[r2SCAN meta-GGA] ZnZr2Mg [P4mm]: volume magnetization μ0M = 0.034 T, P(EF) = 12 %
[r2SCAN+rVV10 and r2SCAN] InAgSiSe4 [I-4]: frequency of the strongest IR mode = 398 cm-1, integrated IR intensity (strongest peak) = 718 km/mol, total intensity of the IR-active modes = 1594 km/mol, ωLO,max = 433 cm-1
[r2SCAN meta-GGA] La4Ru2In [P1]: plasma frequency = 1.22 eV, root-mean-square Fermi velocity = 1.60 ×10⁵ m/s, ρλ = 57.1 ×10⁻¹⁶ Ω m², minimum plasma energy ħω_p = 1.15 eV, ωp,max = 1.28 eV, electrical resistivity times electron mean free path (ρ·λ) for transport along the best axis = 54.5 ×10⁻¹⁶ Ω m²
[r2SCAN meta-GGA] Al2ScBa3O8 [C2/m]: electron effective mass for density of states calculations = 2.4 m_0, electron effective density of states (Nc) at room temperature = 9.4e+19 per cm³, separation between the lowest conduction band and the next one of the same spin = 4.20 eV, energy separation to the opposite-spin conduction band minimum = 3.56 eV, hole eff. mass = 2.7 m_0, valence-band density-of-states effective mass = 5.3 m_0